{"compound": "Ir6Ca2B", "space_group": "Fm-3m, No. 225", "method": "PBE", "unit-cell volume (Z = 4) [Å³]": 554.4}
{"compound": "ZnNaAs", "space_group": "P4/nmm, No. 129", "method": "PBEsol", "unit-cell volume [Å³]": 119.7, "number of formula units Z": 2, "volume per atom [Å³]": 19.95}
{"compound": "Al17IrZr36C18", "space_group": "Amm2, No. 38", "method": "r2SCAN", "unit-cell volume (Z = 2) [Å³]": 2494}
{"compound": "MoKTeO6", "space_group": "P-31c, No. 163", "method": "r2SCAN", "unit-cell volume [Å³]": 284.4, "number of formula units Z": 2}
{"compound": "2-MnP4", "space_group": "P-1", "method": "PBE", "unit-cell volume [Å³]": 148.3, "number of atoms in the cell": 10}
{"compound": "ZnCoTi", "space_group": "Cmcm, No. 63", "method": "r2SCAN", "unit-cell volume (Z = 4) [Å³]": 158.8}
{"compound": "RuAuLaO4", "space_group": "P21/m, No. 11", "method": "r2SCAN", "unit-cell volume (Z = 2) [Å³]": 206.2, "volume per atom [Å³]": 14.73}
{"compound": "HfBaS3", "space_group": "R-3c, No. 167", "method": "MS1", "unit-cell volume (hexagonal axes, 30 atoms) [Å³]": 742.3}
{"compound": "ZrPt6Ag", "space_group": "P4/mmm", "method": "MS-PBEl", "unit-cell volume [Å³]": 125.0, "number of atoms in the cell": 8, "volume per atom [Å³]": 15.63}
{"compound": "Zn2Rh2LaB", "space_group": "P4/mmm, No. 123", "method": "r2SCAN", "unit-cell volume (6 atoms) [Å³]": 98.32}
{"compound": "β-Ti", "method": "LDA", "unit-cell volume (2 atoms) [Å³]": 32.02}
{"compound": "Sn4AuNi2", "space_group": "R-3m, No. 166", "method": "r2SCAN", "unit-cell volume (hexagonal axes, 21 atoms) [Å³]": 414.4}